Simulation summary

According to r2SCAN, Nb2Ba3S7 (space group I4/mmm, No. 139) has a net moment per formula unit of 0.00 μB.

According to r2SCAN, TiAl5 (space group P2/m) has a net moment per formula unit of 0.00 μB.

At the r2SCAN level, Ga2Ru3Cr (space group P-3m1, No. 164) shows a magnetic moment per formula unit of 1.69 μB.

According to AM05, Ni3TeO6 (space group R3) (remark: not the ground state) has a total magnetic moment of 6.0 μB per formula unit.

At the WC level, Co2PdPt (space group C2/m, No. 12) (remark: another spin order may be lower) shows a magnetic moment per formula unit of 4.37 μB.

According to r2SCAN, ZnCo2B2 (space group Cmmm, No. 65) has a total magnetic moment per formula unit of 0.00 μB.

At the HSE06 level, Ag2CO3 (space group P21/m, No. 11) shows a net magnetic moment of 0.00 μB per formula unit.

At the r2SCAN+rVV10 level, MnC2N4 (space group P-3m1, No. 164) shows a total magnetic moment of 0.00 μB/formula unit.

According to r2SCAN, K2P4O11 (space group P1) has a total magnetization per formula unit of 0.00 μB.

According to r2SCAN+rVV10, SnLa2S4 (space group Cc, No. 9) has a magnetic moment of 0.00 μB/formula unit.

According to r2SCAN, Sr2RuTaO6 (space group P4/mmm) has a total magnetic moment of 1.07 μB/formula unit.

At the LAK level, AlIn2TiO6 (space group R3, No. 146) (remark: another spin order may be lower) shows a total magnetic moment of 0.92 μB per formula unit.